Crystal & Space group & Method & Total spin moment [μB per formula unit] \\
\hline
Co6 Li1 O8 Y1 & R3 & PBE+U & 0.00 \\